crystal	symmetry	method	result
C$_{3}$F$_{4}$	Pbcn	r2SCAN+rVV10	vib. free energy (50 K) 107 meV atom⁻¹; vib. free energy (100 K) 105 meV atom⁻¹; vib. free energy (200 K) 94 meV atom⁻¹; vib. free energy (298 K) 77 meV atom⁻¹; vib. free energy (600 K) -5 meV atom⁻¹; vib. free energy (1000 K) -162 meV atom⁻¹
AgBiOF$_{2}$	Cmcm	DFT-r2SCAN	vib. free energy (50 K) 37 meV atom⁻¹; vib. free energy (100 K) 32 meV atom⁻¹; vib. free energy (200 K) 13 meV atom⁻¹; vib. free energy (298 K) -17 meV atom⁻¹; vib. free energy (600 K) -148 meV atom⁻¹; vib. free energy (1000 K) -382 meV atom⁻¹
CaRe$_{3}$(OH)$_{3}$S$_{4}$·3H$_{2}$O	P-3	r2SCAN+rVV10	vib. free energy (50 K) 155 meV atom⁻¹; vib. free energy (100 K) 154 meV atom⁻¹; vib. free energy (200 K) 146 meV atom⁻¹; vib. free energy (298 K) 132 meV atom⁻¹; vib. free energy (600 K) 61 meV atom⁻¹; vib. free energy (1000 K) -80 meV atom⁻¹
C7H7KO6S	P-1	r2SCAN+rVV10	vib. free energy (50 K) 181 meV atom⁻¹; vib. free energy (100 K) 180 meV atom⁻¹; vib. free energy (200 K) 173 meV atom⁻¹; vib. free energy (298 K) 161 meV atom⁻¹; vib. free energy (600 K) 105 meV atom⁻¹; vib. free energy (1000 K) -10 meV atom⁻¹
orthorhombic NdBO$_{3}$	-	DFT-r2SCAN	vib. free energy (50 K) 92 meV atom⁻¹; vib. free energy (100 K) 91 meV atom⁻¹; vib. free energy (200 K) 82 meV atom⁻¹; vib. free energy (298 K) 67 meV atom⁻¹; vib. free energy (600 K) -11 meV atom⁻¹; vib. free energy (1000 K) -165 meV atom⁻¹
ScAl$_{3}$N$_{4}$	Cm	DFT-r2SCAN	vib. free energy (50 K) 90 meV atom⁻¹; vib. free energy (100 K) 90 meV atom⁻¹; vib. free energy (200 K) 86 meV atom⁻¹; vib. free energy (298 K) 76 meV atom⁻¹; vib. free energy (600 K) 17 meV atom⁻¹; vib. free energy (1000 K) -114 meV atom⁻¹
MgHgSe$_{2}$	Cm	r2SCAN+rVV10	vib. free energy (50 K) 24 meV atom⁻¹; vib. free energy (100 K) 17 meV atom⁻¹; vib. free energy (298 K) -48 meV atom⁻¹; vib. free energy (600 K) -208 meV atom⁻¹; vib. free energy (1000 K) -479 meV atom⁻¹
Sr$_{2}$CuO$_{2}$F$_{2}$	I4/mmm	DFT-r2SCAN	vib. free energy (50 K) 45 meV atom⁻¹; vib. free energy (100 K) 44 meV atom⁻¹; vib. free energy (200 K) 32 meV atom⁻¹; vib. free energy (298 K) 10 meV atom⁻¹; vib. free energy (600 K) -96 meV atom⁻¹; vib. free energy (1000 K) -295 meV atom⁻¹
YFe6Ga6	Immm	DFT-r2SCAN	vib. free energy (50 K) 34 meV atom⁻¹; vib. free energy (100 K) 32 meV atom⁻¹; vib. free energy (200 K) 16 meV atom⁻¹; vib. free energy (298 K) -11 meV atom⁻¹; vib. free energy (600 K) -135 meV atom⁻¹; vib. free energy (1000 K) -358 meV atom⁻¹
Rb$_{2}$NaP	P6$_{3}$/mmc	r2SCAN+rVV10	vib. free energy (50 K) 19 meV atom⁻¹; vib. free energy (100 K) 12 meV atom⁻¹; vib. free energy (200 K) -17 meV atom⁻¹; vib. free energy (298 K) -58 meV atom⁻¹; vib. free energy (600 K) -227 meV atom⁻¹; vib. free energy (1000 K) -510 meV atom⁻¹
Ca$_{2}$AlMoO$_{6}$	P2$_{1}$/c	r2SCAN+U	vib. free energy (50 K) 69 meV atom⁻¹; vib. free energy (100 K) 68 meV atom⁻¹; vib. free energy (200 K) 61 meV atom⁻¹; vib. free energy (298 K) 46 meV atom⁻¹; vib. free energy (600 K) -33 meV atom⁻¹; vib. free energy (1000 K) -194 meV atom⁻¹
Mg$_{3}$Ga$_{2}$Se$_{6}$	R3	r2SCAN+rVV10	vib. free energy (50 K) 32 meV atom⁻¹; vib. free energy (100 K) 28 meV atom⁻¹; vib. free energy (200 K) 8 meV atom⁻¹; vib. free energy (298 K) -23 meV atom⁻¹; vib. free energy (600 K) -160 meV atom⁻¹; vib. free energy (1000 K) -400 meV atom⁻¹
VP$_{2}$O$_{7}$	C2/c	r2SCAN+U	vib. free energy (50 K) 99 meV atom⁻¹; vib. free energy (100 K) 98 meV atom⁻¹; vib. free energy (200 K) 92 meV atom⁻¹; vib. free energy (298 K) 79 meV atom⁻¹; vib. free energy (600 K) 11 meV atom⁻¹; vib. free energy (1000 K) -129 meV atom⁻¹
ZnBeS$_{2}$	Pna2$_{1}$	DFT-r2SCAN	vib. free energy (50 K) 56 meV atom⁻¹; vib. free energy (100 K) 55 meV atom⁻¹; vib. free energy (200 K) 44 meV atom⁻¹; vib. free energy (298 K) 26 meV atom⁻¹; vib. free energy (600 K) -70 meV atom⁻¹; vib. free energy (1000 K) -253 meV atom⁻¹
MnNbVO6	Cm	r2SCAN+U	vib. free energy (50 K) 70 meV atom⁻¹; vib. free energy (100 K) 68 meV atom⁻¹; vib. free energy (200 K) 59 meV atom⁻¹; vib. free energy (298 K) 43 meV atom⁻¹; vib. free energy (600 K) -43 meV atom⁻¹; vib. free energy (1000 K) -212 meV atom⁻¹
ZnTiN$_{2}$	I-42d	DFT-r2SCAN	vib. free energy (50 K) 73 meV atom⁻¹; vib. free energy (100 K) 71 meV atom⁻¹; vib. free energy (200 K) 63 meV atom⁻¹; vib. free energy (298 K) 49 meV atom⁻¹; vib. free energy (600 K) -32 meV atom⁻¹; vib. free energy (1000 K) -192 meV atom⁻¹
MgGeF$_{6}$	R-3	DFT-r2SCAN	vib. free energy (50 K) 63 meV atom⁻¹; vib. free energy (100 K) 61 meV atom⁻¹; vib. free energy (200 K) 52 meV atom⁻¹; vib. free energy (298 K) 35 meV atom⁻¹; vib. free energy (600 K) -53 meV atom⁻¹; vib. free energy (1000 K) -226 meV atom⁻¹
C14 YMg2	P63/mmc	DFT-r2SCAN	vib. free energy (50 K) 29 meV atom⁻¹; vib. free energy (100 K) 25 meV atom⁻¹; vib. free energy (200 K) 6 meV atom⁻¹; vib. free energy (298 K) -25 meV atom⁻¹; vib. free energy (600 K) -162 meV atom⁻¹; vib. free energy (1000 K) -403 meV atom⁻¹
Tl3PO4	P63	DFT-r2SCAN	vib. free energy (50 K) 58 meV atom⁻¹; vib. free energy (100 K) 52 meV atom⁻¹; vib. free energy (200 K) 29 meV atom⁻¹; vib. free energy (298 K) -2 meV atom⁻¹; vib. free energy (600 K) -133 meV atom⁻¹; vib. free energy (1000 K) -362 meV atom⁻¹
Mg$_{2}$Sn$_{2}$As$_{3}$P	C2	r2SCAN+rVV10	vib. free energy (50 K) 34 meV atom⁻¹; vib. free energy (100 K) 30 meV atom⁻¹; vib. free energy (200 K) 12 meV atom⁻¹; vib. free energy (298 K) -18 meV atom⁻¹; vib. free energy (600 K) -149 meV atom⁻¹; vib. free energy (1000 K) -382 meV atom⁻¹
CaZnF4	I41/a	DFT-r2SCAN	vib. free energy (50 K) 47 meV atom⁻¹; vib. free energy (100 K) 45 meV atom⁻¹; vib. free energy (200 K) 32 meV atom⁻¹; vib. free energy (298 K) 10 meV atom⁻¹; vib. free energy (600 K) -98 meV atom⁻¹; vib. free energy (1000 K) -299 meV atom⁻¹
Cu2HgSiTe2Se2	C2	r2SCAN+rVV10	vib. free energy (50 K) 26 meV atom⁻¹; vib. free energy (100 K) 20 meV atom⁻¹; vib. free energy (200 K) -6 meV atom⁻¹; vib. free energy (298 K) -42 meV atom⁻¹; vib. free energy (600 K) -196 meV atom⁻¹; vib. free energy (1000 K) -461 meV atom⁻¹
Pb$_{2}$CdTeO$_{6}$	C2/c	DFT-r2SCAN	vib. free energy (50 K) 52 meV atom⁻¹; vib. free energy (100 K) 49 meV atom⁻¹; vib. free energy (200 K) 33 meV atom⁻¹; vib. free energy (298 K) 9 meV atom⁻¹; vib. free energy (600 K) -103 meV atom⁻¹; vib. free energy (1000 K) -309 meV atom⁻¹
In$_{2}$AlAsSe$_{3}$	Cm	r2SCAN+rVV10	vib. free energy (50 K) 29 meV atom⁻¹; vib. free energy (100 K) 24 meV atom⁻¹; vib. free energy (200 K) 1 meV atom⁻¹; vib. free energy (298 K) -32 meV atom⁻¹; vib. free energy (600 K) -178 meV atom⁻¹; vib. free energy (1000 K) -430 meV atom⁻¹
NaHSO4	P21/c	DFT-r2SCAN	vib. free energy (50 K) 120 meV atom⁻¹; vib. free energy (100 K) 118 meV atom⁻¹; vib. free energy (200 K) 108 meV atom⁻¹; vib. free energy (298 K) 93 meV atom⁻¹; vib. free energy (600 K) 16 meV atom⁻¹; vib. free energy (1000 K) -134 meV atom⁻¹
alpha-GeSe	Pnma	r2SCAN+rVV10	vib. free energy (50 K) 24 meV atom⁻¹; vib. free energy (100 K) 18 meV atom⁻¹; vib. free energy (200 K) -7 meV atom⁻¹; vib. free energy (298 K) -43 meV atom⁻¹; vib. free energy (600 K) -197 meV atom⁻¹; vib. free energy (1000 K) -462 meV atom⁻¹
NdCrGe$_{3}$	P6$_{3}$/mmc	DFT-r2SCAN	vib. free energy (50 K) 28 meV atom⁻¹; vib. free energy (100 K) 24 meV atom⁻¹; vib. free energy (200 K) 3 meV atom⁻¹; vib. free energy (298 K) -28 meV atom⁻¹; vib. free energy (600 K) -168 meV atom⁻¹; vib. free energy (1000 K) -414 meV atom⁻¹
Nb$_{2}$RuPtSn$_{2}$	I-42d	DFT-r2SCAN	vib. free energy (50 K) 31 meV atom⁻¹; vib. free energy (100 K) 28 meV atom⁻¹; vib. free energy (200 K) 10 meV atom⁻¹; vib. free energy (298 K) -19 meV atom⁻¹; vib. free energy (600 K) -150 meV atom⁻¹; vib. free energy (1000 K) -384 meV atom⁻¹
K$_{2}$LiAlH$_{6}$	R-3m	DFT-r2SCAN	vib. free energy (50 K) 123 meV atom⁻¹; vib. free energy (100 K) 121 meV atom⁻¹; vib. free energy (200 K) 115 meV atom⁻¹; vib. free energy (298 K) 103 meV atom⁻¹; vib. free energy (600 K) 41 meV atom⁻¹; vib. free energy (1000 K) -87 meV atom⁻¹
Mn$_{2}$VSe$_{4}$	C2/m	DFT-r2SCAN	vib. free energy (50 K) 27 meV atom⁻¹; vib. free energy (100 K) 23 meV atom⁻¹; vib. free energy (200 K) 2 meV atom⁻¹; vib. free energy (298 K) -30 meV atom⁻¹; vib. free energy (600 K) -172 meV atom⁻¹; vib. free energy (1000 K) -420 meV atom⁻¹
FeTiSbO$_{6}$	P4$_{2}$nm	r2SCAN+U	vib. free energy (50 K) 73 meV atom⁻¹; vib. free energy (100 K) 72 meV atom⁻¹; vib. free energy (200 K) 65 meV atom⁻¹; vib. free energy (298 K) 52 meV atom⁻¹; vib. free energy (600 K) -24 meV atom⁻¹; vib. free energy (1000 K) -179 meV atom⁻¹
Na2Ti3O7-type Li$_{2}$Ti$_{3}$O$_{7}$	-	DFT-r2SCAN	vib. free energy (50 K) 74 meV atom⁻¹; vib. free energy (100 K) 73 meV atom⁻¹; vib. free energy (200 K) 67 meV atom⁻¹; vib. free energy (298 K) 54 meV atom⁻¹; vib. free energy (600 K) -20 meV atom⁻¹; vib. free energy (1000 K) -173 meV atom⁻¹